First-principles data

formula, symmetry, functional, result
GaIrMgSr, R3m, HSE12, volume of the unit cell (hexagonal axes) 284.0 Å³; number of formula units Z 3
CdHgTe2, R3m, DFT-r2SCAN, volume of the unit cell (hexagonal axes) 425.6 Å³; number of atoms in the cell 12; volume per atom 35.47 Å³
Ir5InGa4, P4/mmm, DFT-PBEsol, volume of the unit cell (10 atoms) 143.3 Å³
PdMgLiGe, F-43m, DFT-PBE, volume of the unit cell 246.6 Å³; number of formula units Z 4; volume per atom 15.41 Å³
AuCa2SiI, R3m, DFT-r2SCAN, volume of the unit cell (hexagonal axes) 409.1 Å³; number of formula units Z 3; volume per atom 27.27 Å³
Zr2Hg3Cs2S8, P-1, DFT-PBEsol, volume of the unit cell 427.0 Å³; number of formula units Z 1; volume per atom 28.47 Å³
HfY3N4, Cmmm, DFT-r2SCAN, volume of the unit cell 219.0 Å³; number of atoms in the cell 16
Al2Te4O11, P21/c, DFT-HSE06, volume of the unit cell (Z = 2) 489.6 Å³
AgHfGe2, P4/nmm, PET-MAD-S 1.6 (machine-learned potential), volume of the unit cell 140.8 Å³; number of atoms in the cell 8; volume per atom 17.60 Å³
PdNbSi, I4mm, DFT-r2SCAN, volume of the unit cell 89.68 Å³; number of atoms in the cell 6
CaO2, Pnma, DFT-r2SCAN, volume of the unit cell 152.6 Å³; number of atoms in the cell 12
C14H10N2O, P-1, r2SCAN+rVV10, volume of the unit cell (Z = 2) 513.0 Å³
CoIr2W, Amm2, DFT-PBEsol, volume of the unit cell 215.1 Å³; number of formula units Z 4
HgCd2BeSe4, Pm, PW91, volume of the unit cell 211.8 Å³; number of atoms in the cell 8
Zn2Rh4VHf, P4/mmm, DFT-r2SCAN, volume of the unit cell 113.9 Å³; number of formula units Z 1
Mg6BiYO9, P21/m, r2SCAN+U, volume of the unit cell 392.4 Å³; number of atoms in the cell 34; volume per atom 11.54 Å³
Mo16W3TaN10, Imm2, DFT-r2SCAN, volume of the unit cell (Z = 2) 723.0 Å³
AgPuBr5, C2/c, r2SCAN+rVV10, volume of the unit cell 916.4 Å³; number of formula units Z 4; volume per atom 32.73 Å³
KPd5As3, Cmcm, DFT-r2SCAN, volume of the unit cell 674.6 Å³; number of atoms in the cell 36; volume per atom 18.74 Å³
Al2SrS2Se2, Cccm, PET-OMat-S+D3(BJ) (machine-learned potential), volume of the unit cell (Z = 4) 687.7 Å³
AuGeP, R3m, PET-OMAD-S (machine-learned potential), "volume of the unit cell (hexagonal axes, Z = 3) 191.2 Å³; volume per atom 21.24 Å³"
SiSe, Pnma, vdW-DF3-opt2, volume of the unit cell 170.4 Å³; number of atoms in the cell 8
Zr2Br7Cl, P1, DFT (LDA), volume of the unit cell 292.3 Å³; number of atoms in the cell 10
AlCl3, C2/m, PET-OMat-S+D3(BJ) (machine-learned potential), volume of the unit cell 356.2 Å³; number of atoms in the cell 16
CuNiCo4, P-6, DFT-r2SCAN, volume of the unit cell (Z = 1) 64.80 Å³; volume per atom 10.80 Å³
hcp Mg, -, PET-MAD-S 1.6 (machine-learned potential), volume of the unit cell (2 atoms) 45.54 Å³; volume per atom 22.77 Å³
Zn4NaP3, P4/mmm, rev-vdW-DF2, volume of the unit cell 152.3 Å³; number of formula units Z 1
VN, Fm-3m, DFT-PBEsol, volume of the unit cell 67.56 Å³; number of atoms in the cell 8; volume per atom 8.445 Å³
AlCuNi2, Pmmm, DFT (LDA), volume of the unit cell (4 atoms) 43.39 Å³; volume per atom 10.85 Å³
Nb2CN, C2/m, DFT-PBE, volume of the unit cell (Z = 4) 177.2 Å³
CuIrGe2, Pnnm, RPBE, volume of the unit cell 132.8 Å³; number of atoms in the cell 8
Bi2ZnMg2, P3m1, DFT-PBEsol, volume of the unit cell 130.7 Å³; number of formula units Z 1; volume per atom 26.14 Å³